With r²SCAN, we obtain for Hf3Ni4P4 in #71 an ε_1 at 633 nm of 3.6 and an Im(ε) at 633 nm of 17.

Calculations on Rb3Cu2Br2Cl5 in #139 with r2SCAN+U+rVV10 yield a net spin moment of 0.00 μ_B/atom.

With r²SCAN, we obtain for Er2SiO5 in P21/c a lattice vibrational free energy at 50 K of 75 meV per atom, a lattice vibrational free energy at 100 K of 74 meV per atom, a lattice vibrational free energy at 200 K of 65 meV per atom, a lattice vibrational free energy at 298 K of 48 meV per atom, a lattice vibrational free energy at 600 K of -35 meV per atom and a lattice vibrational free energy at 1000 K of -200 meV per atom.

With r2SCAN+rVV10 with HSE06 band edges, we obtain for the V_Te defect in ordered Mg0.5Hg0.5Te in #122 (in the growth environment that most promotes this defect) a defect formation energy E^f for a mid-gap Fermi level of 1.79 eV.

With r²SCAN, we obtain for Mg6Pd5Sn in #71 a width of the energy range where the principal components of Re ε differ in sign of 0.00 eV and an absorptive part ε_2 of the interband dielectric function averaged from 800 to 2500 nm of 33.

With r²SCAN, we obtain for V4Mn3Al in R3m (no spin) a density of 6.79 g/cc, an atomisation energy per atom of 4.12 eV atom⁻¹ and a DOS at the Fermi level of 0.949 per eV per atom.

With r2SCAN+rVV10, we obtain for Rb3InS3 in #12 an enthalpy of formation of -1.28 eV atom⁻¹.

With r²SCAN, we obtain for Ag2CuSiSTe3 in Cm an electronic DOS in a window of about ±0.2 eV centered on the Fermi energy of 0.413 states/eV per atom.